First-principles data

With r2SCAN, we obtain for Zr2Ni2Pd2InAl (P-4m2) a principal component of the electric field gradient at the aluminum site of 0.19 ×10²¹ V/m², a ηQ(Al) of 0.00, a size of the Al NMR quadrupolar coupling CQ of 0.671 MHz and a frequency of the uppermost Al NQR line of 0.201 MHz.
With r2SCAN+U, we obtain for rhombohedral Zr3MnCs2O8 (R3m) a hull distance of 42 meV per atom and a D_calc of 4.57 g cm⁻³.
With r2SCAN+U, we obtain for orthorhombic CoF2 (Pnma) a bandgap pressure coefficient αP of -11.2 meV/GPa, a calculated band gap volume deformation potential of 0.28 eV, a calculated direct band gap deformation potential ∂Eg,dir/∂ln V of -0.03 eV, a d ln M/d ln V of 0.00 and a bulk modulus B of 25.3 GPa. In the lab, CoF2 (rutile, P42/mnm) shows a bulk modulus of 110.41 GPa (298 K, adiabatic, Hill average from single-crystal elastic constants, ultrasonic pulse).
Calculations on holes in rhombohedral InHgPSe (R3m) with r2SCAN + spin-orbit coupling (remark: The undoped crystal's own electrons and holes change the coefficient by 10 μV/K or more up to 10¹⁸ per cm³ at 300 K, up to 10¹⁹ at 600 K and up to 10¹⁹ at 900 K, and the second set's often at heavier doping and lower temperature too. Those values, of which some even have their sign reversed, hang on the gap, and on giving electrons and holes the same relaxation time. r2SCAN usually makes a gap too narrow. HSE06 gives these bands a gap of 0.55 eV) yield a S (600 K, doping 1e+18 cm⁻³) of -56 μV/K, a S (600 K, doping 1e+19 cm⁻³) of 329 μV/K, a S (600 K, doping 1e+20 cm⁻³) of 206 μV/K and a S (600 K, doping 1e+21 cm⁻³) of 83 μV/K.
Calculations on orthorhombic Ga5Zn3Ba2 (Ibam) with r2SCAN yield an ε1 at 633 nm of -2.1 and an imaginary part of the dielectric constant at a wavelength of 633 nm of 20.
Calculations on orthorhombic FeSi2 (Cmce) with LDA yield a Fe spin moment of 0.00 μB.
Calculations on Hf2CoGe2 (C2/m) with r2SCAN yield a second-order elastic constant C44 of 94.7 GPa, a second-order elastic constant C55 of 77.2 GPa, a second-order elastic constant C66 of 85.1 GPa, a second-order elastic constant C15 of -4.7 GPa, a second-order elastic constant C25 of 18.3 GPa and a second-order elastic constant C35 of 11.1 GPa.
Calculations on monoclinic Mo4YN5 (Pm) with r2SCAN yield an atomic volume of 12.1 Å³ per atom.
With r2SCAN with HSE06 band edges, we obtain for a F-for-Se substitution in stannite InZn2CuSe4 a ZPL position for hole capture by a center of charge -1 of 1.01 eV.
With r2SCAN, we obtain for cubic ZnIr2Zr (Fm-3m) an atomic volume of 15.6 Å³ per atom.
With r2SCAN, we obtain for Cu2ZrS3 (C2/m) a frequency of the lowest Γ-point optical mode (negative values denote imaginary frequencies) of -38.00 1/cm.
With r2SCAN + spin-orbit coupling, we obtain for monoclinic Ge3Se2S (C2/m) (remark: The undoped crystal's own electrons and holes change the coefficient by 10 μV/K or more up to 10¹⁸ per cm³ at 300 K, up to 10¹⁹ at 600 K and up to 10¹⁹ at 900 K, and the second set's often at heavier doping and lower temperature too. Those values hang on the overlap, and on giving electrons and holes the same relaxation time. r2SCAN can close a real gap. HSE06 gives these bands a gap of 0.15 eV) a largest principal value of the undoped σ/τ tensor at 300 K of 0.87 ×10¹⁸ per Ω m s, a largest principal value of the undoped σ/τ tensor at 600 K of 3.1 ×10¹⁸ per Ω m s, a largest principal value of the undoped σ/τ tensor at 900 K of 7.0 ×10¹⁸ per Ω m s, an undoped conductivity-to-relaxation-time ratio in the second most conductive principal direction at 300 K of 0.86 ×10¹⁸ per Ω m s, an undoped conductivity-to-relaxation-time ratio in the second most conductive principal direction at 600 K of 3.1 ×10¹⁸ per Ω m s and an undoped conductivity-to-relaxation-time ratio in the second most conductive principal direction at 900 K of 6.8 ×10¹⁸ per Ω m s.